DFT results

Within r2SCAN, ScNdCs2Te4 (No. 51) (remark: 4f moments left out) is found to have a magnetic moment of 0.00 μB per formula unit.